HfZr2N [Cmc21]
functional: r2SCAN meta-GGA
plasma energy: 2.5 eV
root mean square Fermi speed: 0.27 ×10⁶ m/s
states of both spins at Fermi level: 0.59 per eV per atom
electron phonon coupling lambda: 0.32
transport electron phonon coupling: 0.35
phonon energy below which half of the transport coupling lies: 20 meV

Er [P63/mmc]
functional: PBEsol+SOC
net moment: 2.16 μB/atom
measured: saturation moment per atom 8.8 μB (hcp, in strong magnetic field)

amorphous Zn52Ga38Si10 oxide
functional: r2SCAN+rVV10
remark: a learned potential made the glass
density: 5.06 g/cm³

NaGdCl4 [P-1]
functional: HSE06 hybrid DFT
computed band gap: 5.68 eV